We ran r2SCAN meta-GGA on wurtzite CdSe (space group P63mc, #186) (-0.8% biaxial strain in the (11-20) plane) and found that its cell length a is 4.327 angstrom, its lattice constant c is 7.028 angstrom, its mass density is 5.530 g cm⁻³, its ⟨dNN⟩ is 2.650 angstrom, its smallest first-neighbour distance of cadmium is 2.650 angstrom and its maximum distance from Cd to its first-shell neighbors is 2.655 angstrom. Experimentally, unstrained CdSe (P63mc) has a density of 5.74 g/cm³ (300 K). Experimentally, unstrained CdSe (wurtzite, P63mc) has a = 4.298, c = 7.002 Å (298 K, X-ray diffraction).

When the copper magnesium selenide Cu2MgSe2 (space group R-3m, #166) is calculated with r2SCAN meta-GGA, the average Bader charge of Cu is 0.31 e, the average Bader charge of Mg is 1.67 e and the average Bader charge of Se is -1.15 e.

When CuZn2Au3Si2Te8 (space group P-4, #81) (temperature: 600, bands: hse06, carriers: holes, doping: 19) is calculated with derived from AMSET without the carriers' screening of phonons (r2SCAN's bands fitted to HSE06's, with spin-orbit coupling), and from the phonons' Boltzmann equation (r2SCAN), the maximum p-type thermoelectric figure of merit at 600 K (κL scaled from 300 K) is 2.69.

When a Ta-on-Nb antisite defect in ordered LiTa0.75Nb0.25O3 (space group R3, #146) is calculated with r2SCAN with HSE06 band edges, the no. of unpaired electrons for defect charge +3 is 1, the no. of unpaired electrons for defect charge +2 is 0.00, the no. of unpaired electrons for defect charge +1 is 1 and the no. of unpaired electrons for defect charge 0 is 0.00.